Computed values

Ca3Hg2P4 in C2/m by HSE06 => minimum optical phonon frequency ω_min at the Γ point (imaginary modes negative) 52.71 cm^-1
WMoS4 in P-6 by r2SCAN+rVV10 => magnetization M 0.00 μB per atom
Ba6Ag2N in P21/c by r2SCAN => formation energy -0.30 eV/atom
In4Sn3O12 in P1, F on the O site (F_O), 1a site (0.08, 0.59, 0.91), most favorable growth conditions for the defect by r2SCAN with HSE06 band edges (remark: further charges may be stable; Its formation energy is below zero at every Fermi level, so either the crystal takes up this defect in bulk, or a competing phase that would limit it isn't listed) => formation energy (charge +1, Fermi level at VBM) -3.00 eV, formation energy (charge 0, Fermi level at VBM) -0.27 eV
Sr2MgWO6 in I4/m by r2SCAN => crystal density 6.44 g/cm^3, energy relative to competing phases -48 meV/atom, cohesive energy (E_coh) 6.05 eV/atom
pyrite-type SnO2, +1% axial strain along [111] at fixed cross-section by HSE06 => calculated band-gap energy 2.54 eV [experiment: unstrained SnO2 (tetragonal, P42/mnm): band gap 3.6 eV]
Hf2Ti2O in P4/mmm, +2% uniaxial deformation along [110] by rev-vdW-DF2 => atomic volume 16.2 Å3/atom
CaWO4 in I41/a, -1.5% uniaxial deformation along [001] by r2SCAN => minimum optical phonon frequency ω_min at the Γ point (imaginary modes negative) 87.98 cm^-1
Eu3S4 in I-43d by r2SCAN => formation energy -2.19 eV/atom
CaY2Pd in P4/mmm by r2SCAN => magnetization M 0.00 μB per atom
Nb2NiTe2Se4 in C2/m by r2SCAN+rVV10 => Ni 3d contribution to N(E_F) in states per eV per Ni atom 0.25, Nb 4d contribution to N(E_F) in states per eV per Nb atom 0.49, Te 5s contribution to N(E_F) in states per eV per Te atom 0.003, Te 5p contribution to N(E_F) in states per eV per Te atom 0.14, Se 4p contribution to N(E_F) in states per eV per Se atom 0.14
stage-2 LiC12 by r2SCAN+rVV10 (remark: metallic, and in good metals electrons carry most of the heat) => bulk/shear modulus ratio 1.45, longitudinal wave velocity 11.9 km/s, shear-wave speed c_s 7.14 km/s, average elastic wave velocity v_m 7.90 km/s, Debye temperature (Θ_D) 1154 K, κ_min 3.5 W/m·K
LaMg11Ag in C2/m by r2SCAN => elastic modulus c44 44.2 GPa, elastic modulus c55 28.5 GPa, elastic modulus c66 26.6 GPa, elastic modulus c15 1.6 GPa, elastic modulus c25 -3.8 GPa, elastic modulus c35 0.9 GPa
beta-K2SO4-type Cs2SeO4 in Pnma by r2SCAN => principal EFG component V_zz at the Se site -0.74 ×10²¹ V/m², asymmetry parameter η of the Se EFG tensor 0.66
Sc6FeZn5 in Immm by r2SCAN => Fe magnetic moment 1.84 Bohr magnetons
CaAgFeF6 in P42nm by r2SCAN+U => m*_DOS (electrons) 43 m_0, effective density of states in the conduction band at 300 K 7e+21 per cm³, energy separation to the next conduction band of the same spin 0.00 eV, m_h 5.7 m_0, m_h* (DOS) 15 m_0, N_v at 300 K 1.5e+21 per cm³